Calculated properties

When tetragonal Li1 Nd1 O4 Ti1 in P4/nmm is calculated with r²SCAN, the modulus of rigidity (G) is 62.8 GPa, the Young's modulus E is 163 GPa, the Poisson's ratio (μ) is 0.30, the mass density is 5.22 g/cm³, the bulk modulus under hydrostatic loading is 130 GPa and the elastic anisotropy (universal index) is 1.6.
We ran r²SCAN on tetragonal Ag1 As1 Cu2 S4(1 1 0) in I-42m (terminated by S over 2 Cu) and found that its work function is 5.80 eV.
We ran r2SCAN+rVV10 on orthorhombic O1 Pb1 in Cmce and found that its first-order pressure coefficient of the electronic gap is -57.9 meV/GPa, its theoretical band gap volume deformation potential is 1.67 eV, its theoretical rate of change of the minimum vertical gap with the natural logarithm of volume is 2.80 eV and its bulk modulus under hydrostatic loading is 28.8 GPa. When O1 Pb1 (phase not stated) is measured, the bulk modulus is 23.1 GPa.
We ran r2SCAN+U and HSE06 on triclinic Ba1 Co1 O6 Rh1 in P1 (remark: signs depend on the cell's orientation) and found that its piezoelectric polarisation per unit strain, e21 is 0.10 C/m², its piezoelectric polarisation per unit strain, e22 is -0.19 C/m², its piezoelectric polarisation per unit strain, e23 is -0.02 C/m², its piezoelectric polarisation per unit strain, e24 is -0.01 C/m², its piezoelectric polarisation per unit strain, e25 is 0.20 C/m² and its piezoelectric polarisation per unit strain, e26 is 0.03 C/m².
We ran r2SCAN+rVV10 on orthorhombic As1 Ba1 La1 O1 in Pmc21 and found that its first-order pressure coefficient of the electronic gap is -29.3 meV/GPa, its theoretical band gap volume deformation potential is 1.38 eV, its theoretical rate of change of the minimum vertical gap with the natural logarithm of volume is 1.38 eV and its bulk modulus under hydrostatic loading is 47.1 GPa.
We ran r2SCAN+rVV10 on orthorhombic Ba3 I2 Si1(0 0 1) in Fddd (terminated by a half layer of Ba over I, from the bulk band edges) and found that its VBM depth below vacuum is 2.25 eV.
We ran r²SCAN on cubic C1 Sb2 Ti6 in Fm-3m and found that its N(E) within ~0.2 eV of EF is 0.936 states/eV per atom.
When a substitutional F impurity at the O site (F_O) in tetragonal Mo3 O12 Y2 in P-421m (8f lattice site located at 0.04, 0.81, 0.1) is calculated with r2SCAN with HSE06 band edges, the no. of unpaired e⁻ (charge +1) is 0.00 and the no. of unpaired e⁻ (charge 0) is 1.
We ran r2SCAN with HSE06 band edges on Pt vacancy in Ba4PtTi2O10 in Cmce (remark: further charges may be stable) and found that its transition level ε(+2/0) measured from the VBM is 0.58 eV, its transition level ε(+2/0) measured down from the CBM is 3.12 eV, its transition level ε(0/-3) measured from the VBM is 0.91 eV, its transition level ε(0/-3) measured down from the CBM is 2.80 eV, its transition level ε(-3/-4) measured from the VBM is 1.02 eV and its transition level ε(-3/-4) measured down from the CBM is 2.69 eV.
When tetragonal Cl2 Cs3 I5 Sn2 in I4/mmm is calculated with r2SCAN+rVV10, the nearest-neighbour bond length d(Sn–Cl) is 2.68 Å, the nearest-neighbour bond length d(Sn–I) is 3.10 Å, the nearest-neighbour bond length d(Cs–Cl) is 3.34 Å and the nearest-neighbour bond length d(Cs–I) is 3.92 Å.
We ran r²SCAN on 2H-YCuO2(11-20) in P63/mmc (5.3 Å slab) and found that its surface electron affinity (EA) is 1.71 eV.
We ran r²SCAN on orthorhombic Na2 O4 Si1 Zn1 in Pna21 and found that its root-mean-square displacement of silicon atoms along a at 298 K is 0.082 Å, its rms displacement of Si along the b axis at 298 K is 0.080 Å, its root mean square atomic displacement (Si, ∥ c, 298 K) is 0.074 Å, its root-mean-square displacement of oxygen atoms along a at 298 K is 0.114 Å, its rms displacement of O along the b axis at 298 K is 0.117 Å and its root mean square atomic displacement (O, ∥ c, 298 K) is 0.094 Å.
When orthorhombic Ba2 Pt1 Sn3 in Pmm2 is calculated with r²SCAN, the bare intraband plasma frequency ħω_p is 2.63 eV, the minimum unscreened plasma energy over polarizations is 2.03 eV, the lowest plasmon energy is 10.84 eV, the solar absorptance of an opaque sample is 54 %, the visible transmittance T_vis at a film thickness of 10 nm is 35 % and the hyperbolic bandwidth is 0.00 eV.
We ran r2SCAN+rVV10 on the Ca(110) [Fm-3m]/LaCrO3(100) [Pnma] interface (remark: this method failed a lab check: work of separation) and found that its separation work is 2.37 J/m².
We ran r2SCAN+U on YFe2CmO6 in Pmc21 and found that its cell volume per atom is 11.6 Å³ per atom.
When rhombohedral Ba3 Mo2 N2 O6 in R-3m is calculated with r²SCAN, the theoretical band-gap energy is 3.45 eV.
We ran PBEsol on tetragonal Ga4 Si1 Sr2 Zn3 in P-4m2 (under biaxial strain of +0.8% in the (001) plane) (remark: doubtful) and found that its N(E) within ~0.2 eV of EF is 0.276 states/eV per atom and its energy relative to the unstrained structure is 0.626 meV atom⁻¹.
We ran r2SCAN+rVV10 on rhombohedral Cl1 H1 Pu1 in R-3m and found that its formation energy is -1.44 eV atom⁻¹.
We ran r2SCAN+U on triclinic As2 Fe1 K1 O7 in P-1 and found that its cell volume per atom is 14.3 Å³ per atom.
When tetragonal Al2 Co1 Ir2 Mn1 Ti2 in P-4m2 is calculated with r²SCAN, the C11 is 327 GPa, the C12 is 64.3 GPa, the C13 is 143 GPa, the C33 is 203 GPa, the C44 is 134 GPa and the C66 is 56.3 GPa.
When Pd2SnSb in Pbcm is calculated with r²SCAN, the Fermi-level density of states is 0.40 per eV per atom.
When a substitutional Ba impurity at the Cs site (Ba_Cs) in orthorhombic Cs1 Te3 Tm1 Zn1 in Cmcm (growth conditions giving the lowest defect formation energy) is calculated with r2SCAN+rVV10 with HSE06 band edges, the defect formation energy E^f for a mid-gap Fermi level is 0.66 eV.
When tetragonal Au1 Bi1 Pd1 in I4mm is calculated with r²SCAN, the mean Pd Bader volume is 18.2 Å3, the mean Au Bader volume is 21.2 Å3 and the mean Bi Bader volume is 20.9 Å3.
We ran PET-OMat-S (machine-learned potential) on cubic Cu4 Pt1 Ti1 in F-43m (applied [110]–[001] shear of +4.5%) (remark: without LO-TO splitting) and found that its highest Γ-point phonon frequency is 379 cm^-1.